First-principles data

According to r²SCAN+D4, Mo2N2ICl5 (P-1) has a net moment per formula unit of 0.00 μB.
According to vdW-DF-cx, MoTe3S8 (#166) has a magnetic moment of 0.00 μB/formula unit.